* HfBaN2 (P2_1/c, no. 14): r2SCAN+rVV10 unit-cell volume (16 atoms) 321.9 Å³, volume per atom 20.12 Å³
* TiHf3P4 (P-3m1, no. 164): PBEsol unit-cell volume 270.3 Å³, number of formula units Z 2, volume per atom 16.89 Å³
* Sb2SSeI2 (P2_1/m, no. 11): PET-MAD-S 1.6+D3(BJ) (machine-learned potential) unit-cell volume 372.1 Å³, number of formula units Z 2, volume per atom 31.00 Å³
* ordered Sn0.25Si0.75O2 (C2/m, no. 12): MACE-MPA-0+D3(BJ) (machine-learned potential) unit-cell volume 215.0 Å³, number of atoms in the cell 24